rev-vdW-DF2 gives K2NaI2Br in Immm, #71 (remark: doubtful: it includes the strain energy of another functional's geometry) a ΔE_mix vs. Immm K2NaI3 and Immm K2NaBr3 of 7.706 meV atom⁻¹.